DFT results

| Crystal | Space group | Method | Mean field temperature without 4f moments [K] | Curie Weiss temperature without 4f moments [K] | Fastest magnon speed [km/s] |
|---|---|---|---|---|---|
| Sm3FeAlS7 | P63 | r2SCAN meta-GGA | 293 | -298 | 18 |